DFT results

Calculations on kyawthuite (BiSbO4) with r2SCAN+D4 yield a magnetic moment of 0.00 μB per formula unit.